Simulation summary

At the DFT-HSE06 level, HfTiSb (P4/nmm) shows a cell volume (6 atoms) of 119.9 Å³.
At the DFT-PBEsol level, Ge4Sn2S3Te3 (P3m1) shows a cell volume V of 289.1 Å³ and a number of atoms in the cell of 12.
According to DFT-r2SCAN, ordered ScTa0.5Nb0.5O4 (#21) has a cell volume (24 atoms) of 317.4 Å³.
At the DFT-r2SCAN level, K3DyV2O8 (P-3m1) shows a unit cell volume of 228.1 Å³, a number of formula units Z of 1 and a volume per atom of 16.29 Å³.